Simulation summary

Tl<sub>3</sub>VSe<sub>4</sub> in I-43m, No. 217 / r2SCAN+rVV10 / incompressibility 28 GPa
ScFe<sub>4</sub>Ga in F-43m, No. 216 / DFT-r2SCAN / incompressibility 96 GPa
AlSe2 in P1, on the lattice of GaSe2 / DFT-PBEsol (remark: doubtful: this method may have relaxed the cell to another structure than the given one) / incompressibility 26 GPa
Tl<sub>2</sub>Pt<sub>2</sub>O<sub>7</sub> in Fd-3m, No. 227 / DFT-r2SCAN / incompressibility 199 GPa